Simulation summary

According to r²SCAN+SOC, conduction electrons in ε-InSe [P-6m2, No. 187] has a max. power factor/τ (T = 300 K) of 1.4 ×10¹⁰ W/(m K² s) and a max. power factor/τ (T = 600 K) of 3.7 ×10¹⁰ W/(m K² s).
According to HSE06+SOC, conduction electrons in Ge3 La1 Ti1 [P6₃/mmc, No. 194] has a Seebeck coefficient (1e+18 cm⁻³ doping, 900 K) of -16 μV/K, a Seebeck coefficient (1e+19 cm⁻³ doping, 900 K) of -16 μV/K, a Seebeck coefficient (1e+20 cm⁻³ doping, 900 K) of -16 μV/K and a Seebeck coefficient (1e+21 cm⁻³ doping, 900 K) of -19 μV/K.
At the AFQMC level, zinc-blende CdSe shows an atomization energy per atom of 2.591 eV atom⁻¹. In experiments on CdSe (P63mc), the cohesive energy is 484 kJ/mol (heats of formation).
At the r2SCAN level, Au3 Ga1 Y4 [Pmm2, No. 25] shows a number of electrons in occupied 4p states per Ga atom of 2.6 and a Ga 4p-band center vs. E_F (occupied states) of -1.79 eV.
At the r²SCAN+rVV10 level, RbBaCl3 [R3c] shows a Ba–Cl nearest-neighbor distance of 3.03 angstrom and a Rb–Cl nearest-neighbor distance of 3.24 angstrom.
At the r2SCAN level, the (310) face of Al5 Mn4 [C2/m, No. 12] shows a work function Φ of 4.48 eV.
At the r2SCAN level, In2 Ir1 Sr2 [C2/m, No. 12] shows a density of electronic states at ε_F of 0.56 per eV per atom.
At the r2SCAN level, Li1 O8 W2 Y1 [P2/c, No. 13] (T = 300 K) shows a median heat-carrier MFP of 5.0 nm, a median group velocity of heat-carrying phonons of 2.1 km/s and a median phonon lifetime (heat-carrying modes) of 2.6 ps.
At the r2SCAN level, the (101) face of Br1 P1 S1 Se1 Zn4 [I-4, No. 82] shows a surface formation energy of 0.55 J/m^2.
At the r²SCAN+rVV10 level, ZnBeTe2 [P-4m2] shows a volume of 25.2 Å^3/atom.
At the MACE-MPA-0 (machine-learned potential) level, Be1 Hg3 S1 Te3 [R3m, No. 160] shows an elastic modulus C44 of 13.69 GPa, a Poisson's ratio (Voigt–Reuss–Hill average) of 0.332, a longitudinal wave speed c_L in a polycrystal of 2.969 km/s, a transverse acoustic velocity v_T in polycrystalline form of 1.490 km/s and a Debye characteristic temperature from elastic data of 158.6 K.
At the r²SCAN+SOC level, holes in Cu2ZnSnTe3Se [Cm] (remark: The undoped crystal's own electrons and holes change the coefficient by 10 μV/K or more up to 10²⁰ per cm³ at 300 K, up to 10²⁰ at 600 K and up to 10²⁰ at 900 K, and the second set's often at heavier doping and lower temperature too. Those values, of which some even have their sign reversed, hang on the overlap, and on giving electrons and holes the same relaxation time. r2SCAN can close a real gap. HSE06 gives these bands a gap of 0.27 eV) shows a Seebeck coefficient (1e+18 cm⁻³ doping, 900 K) of -11 μV/K, a Seebeck coefficient (1e+19 cm⁻³ doping, 900 K) of -3 μV/K, a Seebeck coefficient (1e+20 cm⁻³ doping, 900 K) of 64 μV/K and a Seebeck coefficient (1e+21 cm⁻³ doping, 900 K) of 111 μV/K.
At the r2SCAN level, WC-type VN [P-6m2] shows a superconducting transition temperature for μ* = 0.10 of 0.00 K and a superconducting transition temperature for μ* = 0.16 of 0.00 K.
At the HSE06+SOC level, free holes in Ge1 La1 S3 [P2₁/c, No. 14] shows a max. power factor/τ (T = 300 K) of 4.2 ×10¹⁰ W/(m K² s), a max. power factor/τ (T = 600 K) of 9.3 ×10¹⁰ W/(m K² s) and a max. power factor/τ (T = 900 K) of 12 ×10¹⁰ W/(m K² s).
According to r2SCAN, Cr1 V1 [Pm-3m, No. 221] has a formation energy per atom of 0.03 eV atom⁻¹.
At the r2SCAN level, Ir1 K2 O4 Rb2 [C2/m, No. 12] shows a volume of 20.0 Å^3/atom.
At the r2SCAN level, the (100) face of antiperovskite Fe₄N shows a surface formation energy of 1.90 J/m^2.
According to HSE06, the (40-1) face of Se5 Sn1 [C2/m, No. 12] (Se termination above Se, Sn and Se, from the bulk band edges) has a surface ionization energy of 6.30 eV.
At the HSE06 level, Al1 Ca2 N1 S2 [Cmc2₁, No. 36] (remark: doubtful) shows an average electron effective mass of 0.72 m_0.
According to r²SCAN+rVV10 with HSE06 band edges, the SnSe₂ monolayer/In(101) interface (remark: this method failed a lab check: a barrier's change between two contacts, against spectra) has an n-type barrier height of 0.042 eV and a p-type barrier height of 1.393 eV.
At the r²SCAN with HSE06 band edges level, a N-on-O substitution in La1 O6 Pd1 Sb1 [P312, No. 149] shows a number of unpaired electrons (q = 0) of 1 and a number of unpaired electrons (q = -1) of 0.00.
At the r2SCAN level, Cu1 Mg2 Pd6 [P4₂/mnm, No. 136] shows a size of the Cu NMR quadrupolar coupling C_Q of 7.95 MHz and a highest ν_NQR(Cu) of 4.35 MHz.
At the r2SCAN level, H6 Pd1 Ra2 [Cmce, No. 64] shows an energy offset between the first and second valence bands of 0.00 eV.
At the r2SCAN level, the (001) face of Bi2 Fe1 O6 [P4₂/mnm, No. 136] (FeO₂ termination above BiO₂ and, on the other side, BiO₂ termination above BiO₂) shows a γ_avg of 0.82 J/m^2 and a half the trace of the mean surface stress tensor (tensile positive) of 0.3 N/m.